Computed values

* SnB<sub>6</sub> (P-3m1): r²SCAN volume of the unit cell (Z = 6) 475.9 Å³, volume per atom 11.33 Å³
* HfTiN<sub>2</sub> (P-6m2): LDA unit cell volume 40.67 Å³, number of atoms in the cell 4, volume per atom 10.17 Å³